Computed values

At the r²SCAN with HSE06 band edges level, Sn on Zn's site in Li2ZnSnSe4 [Pc] shows a no. of unpaired electrons for defect charge +2 of 0.00, a no. of unpaired electrons for defect charge +1 of 1, a no. of unpaired electrons for defect charge 0 of 0.00, a no. of unpaired electrons for defect charge -1 of 1 and a no. of unpaired electrons for defect charge -2 of 0.00. According to r²SCAN with HSE06 band edges, O on N's site in Sr5Ti2N6 [C2/c] (site 8f at 0.06 0.48 0.38) (remark: further charges may be stable) has a no. of unpaired electrons for defect charge +1 of 0.00 and a no. of unpaired electrons for defect charge 0 of 1. According to r²SCAN with HSE06 band edges, N on O's site in K2SrP4O12 [I-4] (site 8g at 0.05 0.8 0.57) has a no. of unpaired electrons for defect charge +1 of 0.00, a no. of unpaired electrons for defect charge 0 of 1 and a no. of unpaired electrons for defect charge -1 of 0.00. At the r²SCAN with HSE06 band edges level, v_Ge in CaGe₄O₉ [C2, no. 5] (direct coordinates 0.22 0.29 0.32, Wyckoff symbol 4c) (remark: further charges may be stable) shows a no. of unpaired electrons for defect charge -3 of 1 and a no. of unpaired electrons for defect charge -4 of 0.00. According to r²SCAN with HSE06 band edges, Cl_O in Mg₂SiO₄ [P-3m1, no. 164] (Wyckoff 6i, at 0.19 0.81 0.22 in direct coordinates) has a no. of unpaired electrons for defect charge +1 of 0.00, a no. of unpaired electrons for defect charge 0 of 1 and a no. of unpaired electrons for defect charge -1 of 0.00. According to r²SCAN+rVV10 with HSE06 band edges, Cl_O in C₁₆H₁₂K₂O₆ [P2₁/c, no. 14] (site multiplicity 4, Wyckoff letter e, coordinates 0.08 0.66 0.32) has a no. of unpaired electrons for defect charge +1 of 0.00 and a no. of unpaired electrons for defect charge 0 of 1. According to r²SCAN with HSE06 band edges, Si on Sb's site in PbSb2O6-type CaSb2O6 [P-31m] (remark: further charges may be stable) has a no. of unpaired electrons for defect charge +1 of 2, a no. of unpaired electrons for defect charge 0 of 1 and a no. of unpaired electrons for defect charge -1 of 0.00. According to r²SCAN+rVV10 with HSE06 band edges, C_F in Sc₂CF₂ [P-3m1, no. 164] (remark: further charges may be stable) has a no. of unpaired electrons for defect charge +3 of 0.00, a no. of unpaired electrons for defect charge +2 of 1, a no. of unpaired electrons for defect charge +1 of 0.00 and a no. of unpaired electrons for defect charge -3 of 0.00.